Calculated properties

CoF2 (space group Pbca)
functional: r2SCAN+U
density: 4.41 g/cm³
measured: CoF2 (tetragonal, P42/mnm): density 4.46 g/cm³